Calculated properties

formula & space group & theory & result & measured \\
\hline
Ti4GeN2 & Cmcm & DFT (r2SCAN) & rigidity modulus 115 GPa; elastic modulus (E) 289 GPa & - \\
La5Ge2Si & No. 140 & DFT (r2SCAN) & rigidity modulus 26.7 GPa; elastic modulus (E) 68.4 GPa; transverse contraction ratio 0.28; crystal density 6.26 g cm⁻³; bulk modulus B 51.2 GPa; universal elastic anisotropy index 0.19 & - \\
Ba2AgSn6 & No. 164 & DFT (r2SCAN) & rigidity modulus 16.3 GPa; elastic modulus (E) 43.0 GPa; transverse contraction ratio 0.32; crystal density 6.80 g cm⁻³; bulk modulus B 37.2 GPa; universal elastic anisotropy index 0.73 & - \\
FeCoSi & No. 62 & DFT (r2SCAN) & rigidity modulus 51 GPa; elastic modulus (E) 141 GPa & - \\
CoAl2O4 & No. 227 & DFT (r2SCAN) & rigidity modulus 99 GPa; elastic modulus (E) 256 GPa & Young's modulus = 285 GPa (ceramic, 298 K, extrapolated to zero porosity) \\
UAsP & No. 129 & DFT (r2SCAN) & rigidity modulus 64.3 GPa; elastic modulus (E) 155 GPa; transverse contraction ratio 0.21; crystal density 9.22 g cm⁻³; bulk modulus B 86.4 GPa; universal elastic anisotropy index 0.25 & - \\
ScAlSe3 & No. 160 & r2SCAN+rVV10 & rigidity modulus 24 GPa; elastic modulus (E) 60 GPa & - \\
LaYRhGe & No. 38 & DFT (r2SCAN) & rigidity modulus 35.3 GPa; elastic modulus (E) 92.0 GPa; transverse contraction ratio 0.30; crystal density 6.98 g cm⁻³; bulk modulus B 75.7 GPa; universal elastic anisotropy index 0.25 & - \\
BaPbFeNbO6 & No. 39 & r2SCAN+U & rigidity modulus 66 GPa; elastic modulus (E) 167 GPa & - \\
LaPtAl5 & No. 123 & DFT (r2SCAN) & rigidity modulus 62.0 GPa; elastic modulus (E) 152 GPa; transverse contraction ratio 0.22; crystal density 5.71 g cm⁻³; bulk modulus B 91.6 GPa; universal elastic anisotropy index 0.20 & - \\
Er-124 (Ba2ErCu4O8) & - & DFT (r2SCAN) & rigidity modulus 51.0 GPa; elastic modulus (E) 134 GPa; transverse contraction ratio 0.31; crystal density 6.85 g cm⁻³; bulk modulus B 111 GPa; universal elastic anisotropy index 2.0 & - \\
Ba2Cu2FeF12 & P-1 & r2SCAN+U & rigidity modulus 28.7 GPa; elastic modulus (E) 75.0 GPa; transverse contraction ratio 0.31; crystal density 5.04 g cm⁻³; bulk modulus B 64.1 GPa; universal elastic anisotropy index 0.45 & - \\
HfPdPtAu & I-4m2 & DFT (r2SCAN) & rigidity modulus 82.8 GPa; elastic modulus (E) 219 GPa; transverse contraction ratio 0.32; crystal density 17 g cm⁻³; bulk modulus B 205 GPa; universal elastic anisotropy index 0.57 & - \\
BiSn2Te4 & Fdd2 & r2SCAN+rVV10 & rigidity modulus 15.2 GPa; elastic modulus (E) 40.2 GPa; transverse contraction ratio 0.32; crystal density 6.60 g cm⁻³; bulk modulus B 37.4 GPa; universal elastic anisotropy index 0.41 & - \\
pyrochlore Er2Mn2O7 & - & r2SCAN+U & rigidity modulus 126 GPa; elastic modulus (E) 316 GPa; transverse contraction ratio 0.25; crystal density 7.74 g cm⁻³; bulk modulus B 215 GPa; universal elastic anisotropy index 0.00 & - \\
TaAgAu2 & No. 123 & DFT (r2SCAN) & rigidity modulus 45.8 GPa; elastic modulus (E) 125 GPa; transverse contraction ratio 0.37; crystal density 16.3 g cm⁻³; bulk modulus B 156 GPa; universal elastic anisotropy index 0.76 & - \\